CdHg2SeTe2 (Imm2) | r²SCAN | cell volume V (12 atoms) 399.5 Å³ | volume per atom 33.29 Å³
Cs8AuIn8Ga3 intermetallic (R-3c, #167) | r2SCAN+rVV10 | unit cell volume (hexagonal axes, 120 atoms) 4898 Å³ | volume per atom 40.82 Å³